Simulation summary

BiWO₂ (space group P2/c) / r2SCAN / theoretical density: 11.00 g cm⁻³ / N(E_F): 0.50 per eV per atom
Co₄Rh₅Pt (space group C222₁) / r2SCAN / theoretical density: 12.08 g cm⁻³ / ΔE vs. competing phases: 17 meV/atom / crystal binding energy relative to isolated atoms: 5.21 eV per atom / N(E_F): 0.68 per eV per atom
amorphous Al36Zr31Hf22La11 oxynitride with 7% N / r2SCAN+rVV10 (remark: a learned potential made the glass) / density (d): 5.890 g cm⁻³ / E-modulus: 135.979 GPa / cation coordination number (mean): 5.732 / bond length (mean): 2.095 angstrom / E_form: -3.395 eV per atom
Ca2NiPd2 (space group Immm) / r2SCAN / theoretical density: 5.83 g cm⁻³ / ΔE vs. competing phases: 40 meV/atom / crystal binding energy relative to isolated atoms: 3.90 eV per atom / N(E_F): 0.37 per eV per atom
NaTeF5 (space group Pnma) / r2SCAN+rVV10 / theoretical density: 3.97 g cm⁻³ / ΔE vs. competing phases: -40 meV/atom / crystal binding energy relative to isolated atoms: 3.70 eV per atom
MnCu₂ (space group Pmma) / r2SCAN / theoretical density: 8.11 g cm⁻³ / ΔE vs. competing phases: 36 meV/atom / crystal binding energy relative to isolated atoms: 3.70 eV per atom / N(E_F): 0.33 per eV per atom
La₃Mn₄Sn₄ (space group Immm) / r2SCAN / theoretical density: 6.76 g cm⁻³ / ΔE vs. competing phases: -12 meV/atom / crystal binding energy relative to isolated atoms: 3.99 eV per atom / N(E_F): 0.49 per eV per atom
tricopper silicide (space group P4/mmm) / PBEsol / theoretical density: 7.709 g cm⁻³ / average nearest-neighbour interatomic distance: 2.544 angstrom / length of lattice vector a: 2.571 angstrom / c-axis lattice parameter: 7.128 angstrom / d_avg (Cu site to first-shell neighbours): 2.607 angstrom
Ag2LaRh (space group Cmcm) / PBEsol / theoretical density: 9.284 g cm⁻³ / average nearest-neighbour interatomic distance: 2.651 angstrom / length of lattice vector a: 4.472 angstrom / b lattice parameter: 9.553 angstrom / c-axis lattice parameter: 7.662 angstrom / average of the 12 shortest interatomic distances from the Ag site: 3.074 angstrom
Mn₃Ge₅ (space group P4̄n2) / r2SCAN / theoretical density: 7.28 g cm⁻³ / ΔE vs. competing phases: 151 meV/atom / crystal binding energy relative to isolated atoms: 3.60 eV per atom / N(E_F): 0.56 per eV per atom
Nb₂Pt₂S₇Te (space group Pm) / r2SCAN+D3(BJ) / theoretical density: 6.061 g cm⁻³ / average nearest-neighbour interatomic distance: 2.443 angstrom / length of lattice vector a: 6.079 angstrom / b lattice parameter: 3.470 angstrom / c-axis lattice parameter: 12.23 angstrom / lattice angle β of the conventional cell: 99.77 degrees
AcTe₂ (space group P4/nmm) / r2SCAN+rVV10 / theoretical density: 7.74 g cm⁻³ / crystal binding energy relative to isolated atoms: 4.60 eV per atom / N(E_F): 0.159 per eV per atom
MgCdTe₂ (space group R3m) / r2SCAN+rVV10 / theoretical density: 4.79 g cm⁻³ / ΔE vs. competing phases: 2 meV/atom / crystal binding energy relative to isolated atoms: 2.81 eV per atom
LaLu₅IrS₂ (space group Amm2) / r2SCAN / theoretical density: 10.11 g cm⁻³ / average nearest-neighbour interatomic distance: 2.787 angstrom / length of lattice vector a: 3.946 angstrom / b lattice parameter: 14.66 angstrom / c-axis lattice parameter: 7.215 angstrom / average of the 9 shortest interatomic distances from the S site: 3.089 angstrom
antiperovskite Sr3SbN (space group Pm-3m) / r2SCAN+rVV10 / theoretical density: 4.80 g cm⁻³ / ΔE vs. competing phases: -104 meV/atom / crystal binding energy relative to isolated atoms: 3.84 eV per atom
amorphous In38Sn35Zn27 oxide / r2SCAN+rVV10 (remark: a learned potential made the glass) / mass per unit volume: 6.53 g cm⁻³
Mn3Si (space group Fm-3m), +0.5% biaxial strain in the (001) plane / PBEsol (remark: doubtful) / theoretical density: 7.399 g cm⁻³ / average nearest-neighbour interatomic distance: 2.414 angstrom / d_min(Si–first shell): 2.414 angstrom / distance from Si to its farthest first-shell neighbor: 2.414 angstrom / lattice strain Δd/d_0 of the (001) planes: -0.548 % [experiment: unstrained Mn3Si (low temperature form, Fm-3m): density 6.71 g/cm³ (pycnometry)]
amorphous Se-As-Ge-Te (15 at.% As, 12 at.% Ge and 10 at.% Te, balance Se) / r2SCAN+rVV10 (remark: a learned potential made the glass) / mass per unit volume: 4.39 g cm⁻³
amorphous Hf57Al43 oxynitride with 11% N / r2SCAN+rVV10 (remark: a learned potential made the glass) / density (d): 7.170 g cm⁻³ / E-modulus: 153.842 GPa / cation coordination number (mean): 5.468 / bond length (mean): 2.002 angstrom / E_form: -3.271 eV per atom
HgZn₃O₄ (space group I4̄m2) / r2SCAN+rVV10 / theoretical density: 6.90 g cm⁻³ / ΔE vs. competing phases: 77 meV/atom / crystal binding energy relative to isolated atoms: 3.41 eV per atom
InGaTe₂ (space group P2₁/c) / r2SCAN+rVV10 / theoretical density: 5.53 g cm⁻³ / crystal binding energy relative to isolated atoms: 3.08 eV per atom
Li₄Mg₂Mn₂Sc₃AlO₁₂ (space group P2) / r2SCAN+U / theoretical density: 3.85 g cm⁻³ / ΔE vs. competing phases: 53 meV/atom
Hf₃RhB₄ (space group Pmmm) / r2SCAN / theoretical density: 12.08 g cm⁻³ / ΔE vs. competing phases: 42 meV/atom / crystal binding energy relative to isolated atoms: 7.16 eV per atom / N(E_F): 0.30 per eV per atom
BaAu₂S₂ (space group I4₁/amd) / r2SCAN / theoretical density: 7.30 g cm⁻³ / ΔE vs. competing phases: -59 meV/atom / crystal binding energy relative to isolated atoms: 4.06 eV per atom